Simulation summary

orthorhombic SrCuPuSe3 (space group #63) by r²SCAN+rVV10 → electron effective mass mn* (density of states) 6.2 m0, conduction-band effective DOS at 300 K 3.9e+20 per cm³, energy separation to the next conduction band of the same spin 0.00 eV, absolute energy difference between the majority- and minority-spin conduction band edges 0.70 eV, hole eff. mass 0.95 m0, DOS effective mass m*_DOS (holes) 0.78 m0
tetragonal ordered CuI0.5Cl0.5 (space group #122) by r2SCAN meta-GGA → mean Bader atomic volume of copper 15.6 Å3, mean Bader atomic volume of iodine 36.5 Å3, mean Bader atomic volume of chlorine 24.6 Å3
monoclinic AgCrP2Se6 (space group #5) by r²SCAN+rVV10 → formation energy -0.35 eV/atom
monoclinic BaOs(PO4)2 (space group #12) by r2SCAN meta-GGA → electron effective mass mn* (density of states) 14 m0, conduction-band effective DOS at 300 K 1.3e+21 per cm³, energy separation to the next conduction band of the same spin 0.01 eV, hole eff. mass 6.5 m0, DOS effective mass m*_DOS (holes) 6.4 m0, effective DOS Nv (T = 300 K) 4e+20 per cm³